First-principles data

According to r²SCANh, BaHgO2 (space group C2/m) has a unit cell volume of 511.9 Å³, a number of atoms in the cell of 24 and a volume per atom of 21.33 Å³. According to r2SCAN meta-GGA, CaSn4O9 (space group C2) has a unit cell volume of 420.8 Å³ and a number of atoms in the cell of 28. At the DFT (PBEsol) level, Mo2Si3Ge (space group Amm2) shows a cell volume of 164.3 Å³ and a number of formula units Z of 2. According to rev-vdW-DF2, anglesite (lead sulphate) (space group Pnma) has a volume of the unit cell (Z = 4) of 320.9 Å³ and a volume per atom of 13.37 Å³. At the r2SCAN meta-GGA level, CaIn2P2 (space group P63/mmc) shows a unit cell volume (10 atoms) of 248.1 Å³. At the r2SCAN meta-GGA level, Mo5GeB2 (space group I4/mcm) shows a volume of the conventional unit cell (32 atoms) of 411.2 Å³. According to TPSS, LiTiPdGa (space group F-43m) has a conventional cell volume of 226.0 Å³ and a number of formula units Z of 4. According to DFT (PBEsol), ordered CdSe0.8Te0.2 (space group I-4m2) has a unit cell volume (20 atoms) of 587.6 Å³. According to r²SCANh, Ag4TeS5 (space group P-1) has a unit cell volume of 507.6 Å³ and a number of formula units Z of 2. According to PET-OMat-S (machine-learned potential), Rh3PtCu4 (space group P2/m) has a cell volume V (8 atoms) of 106.3 Å³. At the r²SCAN+rVV10 level, TiTaAl2 (space group Pmmm) shows a conventional cell volume (Z = 1) of 64.78 Å³. According to r2SCAN meta-GGA, LaRuIrGa2 (space group I-4m2) has a unit cell volume (10 atoms) of 188.3 Å³.